- AlCdSiN3 (P21, no. 4): r²SCAN+rVV10 volume of the conventional unit cell (12 atoms) 135.3 Å³
- Os4La7C9 (C2/m, no. 12): r2SCAN meta-GGA volume of the conventional unit cell 732.0 Å³, number of formula units Z 2
- TaAlSe4 (P2/m, no. 10): r²SCAN+D3(BJ) volume of the conventional unit cell (6 atoms) 139.4 Å³, volume per atom 23.24 Å³
- Ga2In2SSe5 (Cm, no. 8): PET-MAD-S 1.6+D3(BJ) (machine-learned potential) volume of the conventional unit cell 470.3 Å³, number of formula units Z 2
- alpha-cristobalite SiO2 (P41212): r²SCAN+D4 volume of the conventional unit cell 164.7 Å³, number of atoms in the cell 12
- Zr3B4P (P-6m2, no. 187): r2SCAN meta-GGA volume of the conventional unit cell (Z = 1) 97.76 Å³, volume per atom 12.22 Å³
- Cu2PdSr (R-3m, no. 166): r2SCAN meta-GGA volume of the conventional unit cell (hexagonal axes) 246.7 Å³, number of formula units Z 3
- CuAl2Co (P4/mmm, no. 123): r2SCAN meta-GGA volume of the conventional unit cell (Z = 1) 48.63 Å³